{"compound": "CaPbSn2Te4", "space_group": "Imma, No. 74", "method": "r²SCAN", "unit-cell volume (32 atoms) [Å³]": 1067, "volume per atom [Å³]": 33.36}
{"compound": "CaLaAgTe3", "space_group": "P21/m, No. 11", "method": "r²SCAN", "volume of the conventional unit cell [Å³]": 382.5, "number of atoms in the cell": 12}
{"compound": "tetragonal barium titanate", "method": "PBEsol", "volume of the unit cell (5 atoms) [Å³]": 63.49}
{"compound": "V2Ni3", "space_group": "Cmcm, No. 63", "method": "r²SCAN", "cell volume V [Å³]": 229.8, "number of atoms in the cell": 20}
{"compound": "K3TlBr4", "space_group": "I4/mmm, No. 139", "method": "r2SCAN+rVV10", "unit cell volume (Z = 2) [Å³]": 563.8}
{"compound": "TaNbO5", "space_group": "Pm, No. 6", "method": "SevenNet-l3i5 (machine-learned potential)", "cell volume [Å³]": 100.1, "number of formula units Z": 1, "volume per atom [Å³]": 14.29}
{"compound": "AgCd2AlS4", "space_group": "I-42m, No. 121", "method": "r²SCAN", "conventional cell volume [Å³]": 372.2, "number of atoms in the cell": 16, "volume per atom [Å³]": 23.26}
{"compound": "HfPtGe", "space_group": "P-62m, No. 189", "method": "PET-OMat-S (machine-learned potential)", "cell volume (Z = 3) [Å³]": 155.0}
{"compound": "BaHfInSi2", "space_group": "Cmmm, No. 65", "method": "PBE", "unit cell volume [Å³]": 490.4, "number of formula units Z": 4}
{"compound": "Tl2CuCdF6", "space_group": "I4/mmm, No. 139", "method": "r2SCAN+U", "cell volume V (20 atoms) [Å³]": 309.8, "volume per atom [Å³]": 15.49}
{"compound": "YIn3Sc4Te4", "space_group": "I4mm, No. 107", "method": "TM", "cell volume V (Z = 2) [Å³]": 641.0}
{"compound": "Sr3SnSe4", "space_group": "Cmmm, No. 65", "method": "optB88-vdW", "volume of the conventional unit cell [Å³]": 488.6, "number of atoms in the cell": 16, "volume per atom [Å³]": 30.54}